DFT results

SnCdAsP (space group #24), Sb substituting for Sn by r2SCAN+rVV10 with HSE06 band edges → (+/0) CTL above the VBM 0.74 eV, (+/0) CTL below the CBM 0.01 eV